DFT results

compound; symmetry; method; remark; energy relative to hcp [meV/atom]
Kr; Im-3m; DFT (LDA); doubtful: it includes the strain energy of another functional's geometry; 0.53